Computed values

r2SCAN meta-GGA gives ZrCuIn (F-43m) a volume of 19.9 Å³ per atom. PET-OMat-S (machine-learned potential) predicts that trigonal CaLaIrCu intermetallic (P3m1) (remark: without LO-TO splitting) has a highest zone-center phonon frequency of 196 cm⁻¹.